Calculated properties

LMBJ gives K2CdSnS4 [I-42m] (at 4.5 GPa) a calculated smallest direct gap of 3.356 eV.
DFT-r2SCAN gives Sc3Pt4Sn4 [No. 71] an electrons per atom (filled shells, Sn 5p) of 3.0 and a band centre from the Fermi level (filled shells, Sn 5p) of -3.48 eV.
DFT-r2SCAN predicts that Mg2Hg2ZnS5 [No. 160] ((11-20) biaxial strain, ε = -2.25%) has a lowest optical phonon at the zone centre (negative if imaginary) of 15.47 cm⁻¹.
SCAN predicts that Al3P2As [No. 119] ((001) biaxial strain, ε = +1%) has an energy relative to the unstrained cell of 1.691 meV/atom and a mean in-plane stress, positive in tension of 1.300 GPa.
DFT-r2SCAN gives Sr3HfTi2O9 [No. 164] an electron mass (in the ab plane) of 0.77 m_e and an electron mass (along c) of 0.78 m_e.
r²SCAN with HSE06 band edges gives Cl on O's site in Na5Pr4Si4O16F [I-4] (site 8g at 0.11 0.38 0.03) (remark: 4f levels left out) a transition level above valence band (+1/-1) of 5.01 eV and a transition level below conduction band (+1/-1) of 1.23 eV.
r²SCAN+rVV10 gives K3GeTe3 [No. 15] a distance to the next valence band of 0.00 eV.
DFT-r2SCAN predicts that Cs2SrCaH6 [Fm-3m] has a volume of 21.2 Å³/atom.
r²SCAN+U gives barium iron tantalate (Ba2FeTaO6) [No. 225] an electron density of states mass of 7.9 m_e, an effective density of conduction states at 300 K of 5.6e+20 per cm³, a distance to the next conduction band of its spin of 0.00 eV, a hole mass of 1.4 m_e, a hole density of states mass of 3.1 m_e and an effective density of valence states at 300 K of 1.4e+20 per cm³.
DFT-r2SCAN gives LaSc2Ag2Sn2 [No. 166] an elastic constant (C11) of 139 GPa, an elastic constant (C12) of 44.7 GPa, an elastic constant (C13) of 35.0 GPa, an elastic constant (C33) of 109 GPa, an elastic constant (C44) of 40.0 GPa and an elastic constant (C14) of 18.1 GPa.
DFT-r2SCAN predicts that K2SrOsO6 [I4/m] has a volume of 15.5 Å³/atom.
DFT-r2SCAN gives WRu5 [Amm2] an absorption of a small sphere in water (400 to 700 nm) of 6.6 μm²/μm³ and an absorption of a small sphere in water (700 to 1350 nm) of 3.0 μm²/μm³.